DFT results

DFT-r2SCAN run on cubic Ce2Tl2O7 in Fd-3m finished: total magnetic moment per formula unit = 0.00 μB
r²SCANh run on monoclinic FeMnF6 in C2/c finished: total magnetic moment per formula unit = 0.00 μB
DFT-PBE run on orthorhombic PrSbTe in Pnma (remark: 4f moments left out) finished: total magnetic moment per formula unit = 0.00 μB
DFT-r2SCAN run on orthorhombic Mg13Sc11 in Cmmm finished: total magnetic moment per formula unit = 0.58 μB
DFT-PBE run on monoclinic AlCo in Cm finished: total magnetic moment per formula unit = 0.27 μB
DFT-r2SCAN run on CaSc3N4 in Pm-3m (remark: the magnetic order is undecided) finished: total magnetic moment per formula unit = 0.47 μB
DFT-r2SCAN run on orthorhombic CoFeMn2Y2Ge4 in C222 (remark: another spin order may be lower) finished: total magnetic moment per formula unit = 11.01 μB
DFT (LDA) run on TiFeO3 in R-3c (remark: not the ground state) finished: total magnetic moment per formula unit = 3.82 μB
DFT-HSE06 run on rhombohedral ThZnN2 in R-3m finished: total magnetic moment per formula unit = 0.00 μB
DFT-r2SCAN run on orthorhombic TaAuO4 in Imma finished: total magnetic moment per formula unit = 0.00 μB
DFT-r2SCAN run on tetragonal Al5NiFe4 in P4/mmm (remark: doubtful: it relaxed to a cell whose proportions differ from the given one's by over 8%; another spin order may be lower) finished: total magnetic moment per formula unit = 7.20 μB
DFT-r2SCAN run on trigonal YSi3O in P-3m1 finished: total magnetic moment per formula unit = 0.00 μB
DFT-r2SCAN run on tetragonal PdCoY2 in P4/mmm finished: total magnetic moment per formula unit = 0.87 μB
optB88-vdW run on cubic InCoMn2 in F-43m (remark: not the ground state) finished: total magnetic moment per formula unit = 7.70 μB
DFT-r2SCAN run on MnAu5Ga in Cmcm finished: total magnetic moment per formula unit = 0.00 μB
DFT-r2SCAN run on tetragonal IrK3O4 in I4/mmm (remark: the magnetic order is undecided) finished: total magnetic moment per formula unit = 2.0 μB
DFT (LDA) run on orthorhombic CuUKTe3 in Cmcm (remark: other calculations of this phase find no net moment) finished: total magnetic moment per formula unit = 2.00 μB
DFT-r2SCAN run on monoclinic MoNaF4 in P2_1/c finished: total magnetic moment per formula unit = 0.00 μB
r²SCAN+D3(BJ) run on cubic DyBaSrSbO6 in F-43m (remark: other calculations of this phase find no net moment) finished: total magnetic moment per formula unit = 5.0 μB
DFT-r2SCAN run on orthorhombic HfBaTe2 in Pmmn (remark: the magnetic order is undecided) finished: total magnetic moment per formula unit = 0.19 μB
DFT-HSE06 run on BaSr2Mn2O8 in R3m (remark: another spin order may be lower) finished: total magnetic moment per formula unit = 4.00 μB
DFT-r2SCAN run on monoclinic Al6Be5O14 in P2_1 finished: total magnetic moment per formula unit = 0.00 μB
r²SCAN+rVV10 run on NiFe in P4/mmm finished: total magnetic moment per formula unit = 3.38 μB
r²SCAN+D4 run on cubic IrSbTe in P2_13 finished: total magnetic moment per formula unit = 0.00 μB
r²SCAN+U run on orthorhombic MoCoNi2O6 in Cmmm finished: total magnetic moment per formula unit = 0.00 μB
r²SCAN+rVV10 run on BaAuH in P4/nmm finished: total magnetic moment per formula unit = 0.00 μB
PBE+U run on orthorhombic CoHgF4 in Pbcn finished: total magnetic moment per formula unit = 0.00 μB
mBEEF run on orthorhombic Cu3FeTa4 in Pmmm (remark: another spin order may be lower) finished: total magnetic moment per formula unit = 1.37 μB
PBE+U run on orthorhombic Rh3Eu2LuSi8 in Immm (remark: another spin order may be lower) finished: total magnetic moment per formula unit = 14.0 μB
HSEsol run on tetragonal CuNd2O4 in I4/mmm (remark: other calculations of this phase find no net moment) finished: total magnetic moment per formula unit = 5.50 μB
r²SCAN+rVV10 run on monoclinic MgAu3Mn in P2_1/m (remark: another spin order may be lower) finished: total magnetic moment per formula unit = 4.31 μB
r²SCAN+rVV10 run on cubic In2Ge2O6F in Fd-3m finished: total magnetic moment per formula unit = 0.00 μB